{"compound": "1T-SnSeS", "method": "r²SCAN with spin–orbit coupling", "remark": "The undoped crystal's own electrons and holes change the coefficient by 10 μV/K or more up to 10¹⁸ per cm³ at 900 K, and the second set's often at heavier doping and lower temperature too. Those values hang on the gap, and on giving electrons and holes the same relaxation time. r2SCAN usually makes a gap too narrow. HSE06 gives these bands a gap of 1.48 eV", "intrinsic electrical conductivity in the a direction divided by the relaxation time at 600 K [×10¹⁸ per Ω m s]": 0.00044, "intrinsic electrical conductivity in the a direction divided by the relaxation time at 900 K [×10¹⁸ per Ω m s]": 0.031, "undoped conductivity σ along lattice vector c divided by scattering time τ at 600 K [×10¹⁸ per Ω m s]": 0.00016, "undoped conductivity σ along lattice vector c divided by scattering time τ at 900 K [×10¹⁸ per Ω m s]": 0.011}
{"compound": "Sr2NH", "space_group": "R-3m", "system": "(10-10) surface, 5.4 Å film", "method": "sX-LDA", "calculated minimum direct band gap [eV]": 0.544}